{"compound": "Ag2Te3Mo3O16", "space_group": "C2", "system": "neutral O vacancy (site 4 of 8), 24-atom cell", "method": "r2SCAN", "average displacement of first-nearest-neighbor atoms away from the defect site [Å]": -0.313, "displacement d_max of the most displaced host atom [Å]": 0.937}
{"compound": "TaW5Mo2", "space_group": "Pbam", "system": "neutral W-on-Mo antisite, 32-atom cell", "method": "r2SCAN", "average displacement of first-nearest-neighbor atoms away from the defect site [Å]": 0.003, "displacement d_max of the most displaced host atom [Å]": 0.006}
{"compound": "Ru2CoNi2Al3", "space_group": "R3m", "system": "neutral Ru vacancy (8-fold site), 32-atom cell", "method": "r2SCAN", "average displacement of first-nearest-neighbor atoms away from the defect site [Å]": -0.113, "displacement d_max of the most displaced host atom [Å]": 0.167}
{"compound": "tetragonal SnZn2AuSr", "space_group": "#107", "system": "neutral v_Sr center, 25-atom supercell", "method": "r2SCAN", "average displacement of first-nearest-neighbor atoms away from the defect site [Å]": -0.011, "displacement d_max of the most displaced host atom [Å]": 0.269}
{"compound": "orthorhombic Al3Zn3Zr2", "space_group": "#47", "system": "neutral Zn_Zr center, 32-atom supercell", "method": "r2SCAN", "average displacement of first-nearest-neighbor atoms away from the defect site [Å]": -0.034, "displacement d_max of the most displaced host atom [Å]": 0.059}
{"compound": "tetragonal NaRb5O2Te", "space_group": "#123", "system": "neutral v_Rb center (12-fold site), 36-atom supercell", "method": "r2SCAN", "average displacement of first-nearest-neighbor atoms away from the defect site [Å]": 0.263, "displacement d_max of the most displaced host atom [Å]": 0.268}
{"compound": "FeTa2S6", "space_group": "C2/m", "system": "neutral Ta vacancy, 27-atom cell", "method": "r²SCAN+rVV10", "average displacement of first-nearest-neighbor atoms away from the defect site [Å]": -0.098, "displacement d_max of the most displaced host atom [Å]": 1.531}